Calculated properties

With r²SCAN, we obtain for MgAu2Ga in P6_3/mmc a calculated density of 11.20 g/cm³, a decomposition energy (negative if stable) of -21 meV/atom, a cohesive energy per atom of 3.29 eV per atom and a total density of states (TDOS) at E_F of 0.21 per eV per atom. When Ag (cubic close-packed, Fm-3m) is measured, the density is 10.5 g/cm³. Calculations on body-centered cubic Ag with r²SCAN (remark: elastically unstable) yield a calculated density of 10.3 g/cm³. With r²SCAN, we obtain for HgTa2O6 in Pbcn a calculated density of 9.36 g/cm³, a decomposition energy (negative if stable) of 36 meV/atom and a cohesive energy per atom of 6.20 eV per atom. With r²SCAN, we obtain for Cs4Na4Sb in I4/m a calculated density of 2.10 g/cm³, a decomposition energy (negative if stable) of 140 meV/atom, a cohesive energy per atom of 1.18 eV per atom and a total density of states (TDOS) at E_F of 0.32 per eV per atom. With r2SCAN+U, we obtain for Pb2MoO4 in P21/c a calculated density of 7.90 g/cm³ and a decomposition energy (negative if stable) of 2 meV/atom. Calculations on Ta3MoSe6Te2 in Pmm2 with r2SCAN+D3(BJ) yield a calculated density of 8.171 g/cm³, an avg. NN distance r_NN of 2.602 Å, a lattice parameter along the a axis of 3.471 Å, a b of 13.25 Å, a cell parameter along the c axis of 6.042 Å and a mean bond length between the Ta site and its 6 nearest neighbours of 2.651 Å. With r²SCAN, we obtain for Y6Co2Hg in Immm a calculated density of 6.22 g/cm³, a decomposition energy (negative if stable) of 21 meV/atom, a cohesive energy per atom of 4.04 eV per atom and a total density of states (TDOS) at E_F of 0.85 per eV per atom. Calculations on Cu51La49 glass with r²SCAN (remark: a learned potential made the glass) yield a mass density (ρ) of 6.872 g/cm³ and an energy of formation of -0.076 eV per atom. With vdW-DF3-opt2, we obtain for Rb4Pd2PoSe2S in Pmm2 a calculated density of 5.28 g/cm³ and a decomposition energy (negative if stable) of 20 meV/atom. Calculations on ZrCO4 in C2 with r2SCAN+rVV10 yield a calculated density of 3.79 g/cm³, a decomposition energy (negative if stable) of 47 meV/atom and a cohesive energy per atom of 6.73 eV per atom. Calculations on Tb4Ga13 in Cmmm with r²SCAN yield a calculated density of 7.51 g/cm³, a decomposition energy (negative if stable) of 56 meV/atom and a total density of states (TDOS) at E_F of 0.34 per eV per atom. Calculations on Hf2MoO6 in P-1 with r2SCAN+U yield a calculated density of 9.06 g/cm³ and a decomposition energy (negative if stable) of 76 meV/atom.